the Cs-Ba-Sn-Bi compound CsBa3SnBi (R3m) (temperature: 600) was studied in PET-OMat, anharmonic (SCPH), on a structure that the potential relaxed and DFT didn't, where its MLIP-based SCPH lattice vibrational free energy at 600 K equals -311.5 meV atom⁻¹, its S_vib (600 K, SCPH, MLIP) equals 449.4 J/(mol K), its dynamical stabilization temperature (SCPH, machine-learned potential) equals 0.0 K and its MLIP-based SCPH anharmonicity σ at T = 600 K excluding zero-point fluctuations equals 0.41.

TlAgHgTeSe (Pnma) (temperature: 600) was studied in PET-OMat, anharmonic (SCPH), on a structure that the potential relaxed and DFT didn't, where its MLIP-based SCPH lattice vibrational free energy at 600 K equals -308.2 meV atom⁻¹, its S_vib (600 K, SCPH, MLIP) equals 372.0 J/(mol K) and its MLIP-based SCPH anharmonicity σ at T = 600 K excluding zero-point fluctuations equals 0.61.

TlAgSb2Te4 (R3m) (temperature: 600) was studied in PET-MAD, anharmonic (SCPH), on a structure that the potential relaxed and DFT didn't, where its MLIP-based SCPH lattice vibrational free energy at 600 K equals -278.7 meV atom⁻¹, its S_vib (600 K, SCPH, MLIP) equals 556.8 J/(mol K) and its MLIP-based SCPH anharmonicity σ at T = 600 K excluding zero-point fluctuations equals 0.50.